r2SCAN meta-GGA run on SrNa2SiSSe3 [Cm] finished: atomic volume = 24.6 Å³ per atom
r2SCAN meta-GGA run on KNaTeO3 [P-3] finished: calculated band-gap energy = 3.86 eV
r2SCAN meta-GGA run on AlSnF7 [Cmcm] finished: E_f = -3.11 eV atom⁻¹
r²SCAN+rVV10 run on CsCdCmSe3 [Cmcm, orthorhombic] finished: electron effective mass = 2.10 mₑ
r2SCAN meta-GGA run on WRu2Ir [Pmm2, orthorhombic] finished: K_0 = 348 GPa
r2SCAN meta-GGA run on Sr4Pd2Ga3 [C2/m, monoclinic] finished: free-carrier plasma energy without interband screening = 2.99 eV, minimum unscreened plasma energy over polarizations = 2.36 eV, lowest volume plasmon energy E_p = 10.52 eV, Q_LSP (−ε′/ε″) at 633 nm = 0.72, solar absorptance of an opaque sample = 38 %, fraction of daylight transmitted by a 10-nm-thick film = 43 %
r2SCAN meta-GGA run on GaAl3PSb3 [R3m] finished: lowest ω_opt(Γ) (< 0 if imaginary) = 46.56 1/cm
r²SCAN+rVV10 shifted to the HSE06 gap run on C3H16N2O8P2 [C2/c, monoclinic] finished: threshold energy for direct absorption of 1 per micrometer = 8.42 eV, calculated optical absorption onset relative to E_g = 0.73 eV, threshold energy for direct absorption of 10 per micrometer = 9.14 eV, coefficient of direct absorption for 589 nm light = 0.00 per μm, ideal solar cell efficiency for a 0.5 μm thick absorber with direct absorption only = 0.0 %
SOGGA run on SnB2TiO6 [R-3] finished: E_f = -2.36 eV atom⁻¹
r²SCAN with HSE06 band edges run on Na2PdO2 [Immm, orthorhombic], antisite Na on the Pd sublattice, in the growth environment that most promotes this defect finished: defect formation energy at the valence band maximum (q = 0) = 0.45 eV, defect formation energy at the valence band maximum (q = -1) = 1.60 eV
r²SCAN+rVV10 run on C13H10BrN3 [P2_1, monoclinic] finished: bromine electric field gradient (V_zz) = 74.6 ×10²¹ V/m², η_Q(Br) = 0.09, Br quadrupolar coupling constant C_Q (absolute value) = 557 MHz, highest-frequency Br NQR line = 279 MHz
r2SCAN meta-GGA run on MgAl2Se4 [I-4, tetragonal] finished: net spin moment = 0.00 μB/atom
r2SCAN meta-GGA run on Ba4B11O20F [Cmc2_1, orthorhombic] finished: E_g (r2SCAN, no SOC) = 5.59 eV
r2SCAN meta-GGA run on SrThN2 [R-3m, rhombohedral] finished: Th–N nearest-neighbor distance = 2.50 Å, Sr–N nearest-neighbor distance = 2.78 Å
r²SCAN+U+rVV10 run on Mn3VI8 [R-3m, rhombohedral] finished: V quadrupolar coupling constant C_Q (absolute value) = 0.173 MHz, highest-frequency V NQR line = 0.037 MHz
SevenNet-l3i5 (machine-learned potential) run on CsRbK2OI2 [I4mm, tetragonal] finished: second-order elastic constant C44 = 0.79 GPa, ν_H = 0.366
r2SCAN meta-GGA run on YNb2Ga4 [I4/mmm, tetragonal] (remark: metallic, and in good metals electrons carry most of the heat) finished: Pugh's ratio B/G = 1.68, longitudinal sound velocity = 5.57 km s⁻¹, speed of sound (transverse waves) = 3.21 km s⁻¹, average sound velocity = 3.56 km s⁻¹, Debye characteristic temperature = 405 K, minimum lattice contribution to the thermal conductivity = 0.97 W/mK
r²SCAN+D3(BJ)-ATM run on Nb3WCN3 [P3m1, trigonal], (11-20) face, film thickness 7.3 Å finished: density of states within about 0.2 eV of the Fermi energy = 0.512 states/eV per atom
r2SCAN meta-GGA run on NbBe12 [I4/mmm, tetragonal], (1 0 1) face, Be termination above NbBe4 finished: work function Φ = 4.66 eV
r2SCAN meta-GGA run on Ti6VTe2 [P-62m] finished: CIELAB lightness = 77, colour parameter a* = 3, colour coordinate b* = 0.00, C*_ab = 3
BSE on r²SCAN run on Te2O3F2 [P-1] finished: F K-edge XLD = 5.52 Mb, BSE core-exciton binding energy of the first F K-edge peak = 2.2 eV
HSE06 hybrid DFT run on 1T-ZrS2 [P-3m1], Zr vacancy (remark: further charges may be stable) finished: (0/2+) charge transition level above the VBM = 0.20 eV, (0/2+) charge transition level below the CBM = 1.47 eV, (2−/0) charge transition level above the VBM = 1.20 eV, (2−/0) charge transition level below the CBM = 0.47 eV
r²SCAN+rVV10 run on K3CeP2S8 [P21/c] (remark: elastically unstable) finished: second-order elastic constant C11 = 35.3 GPa, second-order elastic constant C12 = 13.9 GPa, second-order elastic constant C13 = 15.7 GPa, second-order elastic constant C22 = 36.9 GPa, second-order elastic constant C23 = 13.5 GPa, second-order elastic constant C33 = 30.9 GPa
r2SCAN meta-GGA run on BaPtGa2 [Cmcm] finished: second-order elastic constant C11 = 127 GPa, second-order elastic constant C12 = 37.2 GPa, second-order elastic constant C13 = 62.1 GPa, second-order elastic constant C22 = 81.1 GPa, second-order elastic constant C23 = 42.8 GPa, second-order elastic constant C33 = 95.7 GPa